| compound | space group | case | functional | result |
|---|---|---|---|---|
| HfIn | C2/m | - | r²SCAN | mean imaginary dielectric constant ε₂ due to interband transitions at wavelengths of 800 to 2500 nm 34 |
| ordered Hf0.5Zr0.5O2 | P21/c | - | r²SCAN | magnitude of C_Q(Zr) 31.3 MHz; frequency of the uppermost Zr NQR line 8.78 MHz |
| CaAuScSe3 | P21/m | holes in the valence band | HSE06 + SOC | S at carrier concentration 1e+18 cm⁻³ and T = 600 K 30 μV/K; S at carrier concentration 1e+19 cm⁻³ and T = 600 K 212 μV/K; S at carrier concentration 1e+20 cm⁻³ and T = 600 K 134 μV/K; S at carrier concentration 1e+21 cm⁻³ and T = 600 K 5 μV/K |
| Hf5Os4Co | P4/mmm | under biaxial strain of -3% in the (001) plane | HSEsol | DOS within ~0.2 eV of E_F 0.196 states/eV per atom; largest local spin magnetic moment μ_spin 1.666 μB |
| CuPd3O6 | Cmmm | - | r2SCAN+U | calculated band gap 0.00 eV |
| barium carbide | C2/c | - | r²SCAN | band gap pressure coefficient -115 meV/GPa; calculated volumetric deformation potential of the energy gap 4.56 eV; calculated V(∂E_g^dir/∂V) 4.11 eV; bulk modulus (K) 39.8 GPa |
| Ba3CoScO6 | R-3c | 300 K | r2SCAN+U | frequency below which phonons contribute 50% of κ_L 68 cm^-1; frequency below which phonons contribute 90% of κ_L 314 cm^-1 |
| lanthanum nickel borocarbide | I4/mmm | - | r²SCAN | plasma energy ħω_p along a 4.9 eV; plasma frequency ω_p along c 3.8 eV |